First-principles data

When Ru$_{3}$Co$_{2}$Ir$_{4}$ (Immm) is calculated with PET-OMat-S (machine-learned potential), the cell volume V is 241.6 Å³, the number of formula units Z is 2 and the volume per atom is 13.42 Å³.
We ran r²SCAN on Bi$_{3}$Au$_{2}$ (P6$_{3}$/mmc) and found that its cell volume V is 274.7 Å³ and its number of atoms in the cell is 10.
When YLa (P3m1) is calculated with r²SCAN, the cell volume V is 140.7 Å³ and the number of atoms in the cell is 4.
We ran r2SCAN+U on AgMoF6 (P-1) and found that its cell volume V (Z = 1) is 124.0 Å³.
We ran MACE-MPA-0 (machine-learned potential) on L10 RhV and found that its cell volume V (2 atoms) is 27.38 Å³.
When SrNa$_{4}$CO (P$\bar{6}$m2) is calculated with r²SCAN, the cell volume V is 145.7 Å³ and the number of formula units Z is 1.
When B2 GaNi (Pm$\bar{3}$m) is calculated with vdW-DF3-opt2, the cell volume V (Z = 1) is 24.36 Å³.
We ran r²SCAN on AgPt$_{2}$Ir (Pmmm) and found that its cell volume V is 61.77 Å³ and its number of atoms in the cell is 4.
When diamond-cubic Ge (Fd-3m) is calculated with r²SCAN, the cell volume V is 182.9 Å³, the number of atoms in the cell is 8 and the volume per atom is 22.87 Å³.
We ran r²SCAN on Ag16Hg7AuGe8O32 (P1) and found that its cell volume V is 945.9 Å³, its number of atoms in the cell is 64 and its volume per atom is 14.78 Å³.
When Au$_{3}$Ti$_{2}$Ca (P4/mmm) is calculated with SevenNet-0 (machine-learned potential), the cell volume V is 116.8 Å³, the number of formula units Z is 1 and the volume per atom is 19.47 Å³.
We ran r²SCAN on double perovskite TaLa$_{2}$NaO$_{6}$ and found that its cell volume V (20 atoms) is 277.6 Å³.